Computed values

With r2SCAN, we obtain for W<sub>5</sub>Si<sub>3</sub>(321) in I4/mcm, no. 140 a surface energy of 2.58 J/m².
With PBE, we obtain for the (100) surface of PbS2 in I4/mcm (9.1 Å film) (remark: doubtful: it includes the strain energy of another functional's geometry) a surface energy of 0.36 J/m².
With WC, we obtain for SnSi<sub>4</sub>C<sub>3</sub>Ge<sub>2</sub>(11-20) in R3m, no. 160 (film 7.0 angstroms in thickness) (remark: doubtful: it includes the strain energy of another functional's geometry) a surface energy of 1.02 J/m².
Calculations on LiBa<sub>2</sub>LuSi<sub>2</sub>(100) in Pccm, no. 49 with r²SCAN+rVV10 yield a surface energy of 0.43 J/m².